* Pd2Ge(10-10) (P-62m)/AlInP2(100) (P-4m2) [zincblende (110)]: r²SCAN+rVV10 shortest distance across 2.32 Å, interface dipole -0.23 eV
* Mn5Cr4O12 (P-1): r²SCAN+U bulk over shear modulus 2.98, longitudinal sound speed 7.24 km/s, transverse sound speed 3.49 km/s, mean sound speed 3.92 km/s, Debye temperature 527 K, minimum lattice thermal conductivity 1.6 W/(m K)